Computed values

crystal; symmetry; theory; result
ZnSnO2; Pca21; r2SCAN+rVV10; "unit cell volume 251.2 Å³; number of atoms in the cell 16"
Sc4ZrRu5; P4/mmm; MACE-MPA-0 (machine-learned potential); unit cell volume (10 atoms) 168.6 Å³
rhombohedral potassium niobate; -; GGA-PBE; unit cell volume (hexagonal axes, Z = 3) 200.7 Å³
C5H9N2O8Tb; C2221; r2SCAN+rVV10; "unit cell volume 1027 Å³; number of formula units Z 4"
Pt2CuZn; I4/mmm; GGA-PBEsol; "unit cell volume 108.7 Å³; number of atoms in the cell 8; volume per atom 13.59 Å³"
InB2N2Sb; P3m1; r2SCAN+rVV10; "unit cell volume 72.53 Å³; number of formula units Z 1"
zinc-blende aluminum nitride; -; r²SCAN; "unit cell volume (8 atoms) 83.30 Å³; volume per atom 10.41 Å³"
BaPbTi2O6; Pmm2; GGA-PBEsol; "unit cell volume (Z = 1) 126.6 Å³; volume per atom 12.66 Å³"
AuIn2Sn2Sb; R-3m; GGA-PBEsol; "unit cell volume (hexagonal axes) 449.7 Å³; number of formula units Z 3"
HfNb4Si2Sb; C2/m; r²SCAN; unit cell volume (Z = 4) 556.8 Å³
FeGaAl; Pmmm; r²SCAN; "unit cell volume 46.35 Å³; number of formula units Z 1; volume per atom 15.45 Å³"
GdSn2TaV8O28; P-1; r²SCAN; "unit cell volume 1334 Å³; number of atoms in the cell 80; volume per atom 16.67 Å³"
C20H8Br2O2; P21/c; r2SCAN+rVV10; unit cell volume (64 atoms) 705.3 Å³
NiFe; P4/mmm; PET-OMat-S (machine-learned potential); "unit cell volume 67.42 Å³; number of formula units Z 3"
CdO (cadmium oxide); R3m; CAM-B3LYP; "unit cell volume (hexagonal axes) 293.3 Å³; number of atoms in the cell 18"
C15 ScNi2; -; rVV10; "unit cell volume (Z = 8) 333.4 Å³; volume per atom 13.89 Å³"
CuCd6; Cmcm; r²SCAN; "unit cell volume (28 atoms) 561.1 Å³; volume per atom 20.04 Å³"
Cd6Rh2Pt; P-3m1; SOGGA11; "unit cell volume (9 atoms) 170.4 Å³; volume per atom 18.93 Å³"
AuGaS2; P-6m2; DFT-LDA; unit cell volume (Z = 2) 174.8 Å³
ordered CaMg0.5Zn4.5; R-3m; r²SCAN; "unit cell volume (hexagonal axes) 637.9 Å³; number of atoms in the cell 36"
La2Rh; Pnnm; r2SCAN+SOC; "unit cell volume (6 atoms) 197.6 Å³; volume per atom 32.93 Å³"
Pb2SeTe; I41/amd; r²SCAN; "unit cell volume 516.3 Å³; number of formula units Z 4"
PtPdSi4; R-3m; GGA-PBEsol; "unit cell volume (hexagonal axes) 287.6 Å³; number of atoms in the cell 18"
YCu2Ga2; P4/nmm; r²SCAN; "unit cell volume (10 atoms) 167.8 Å³; volume per atom 16.78 Å³"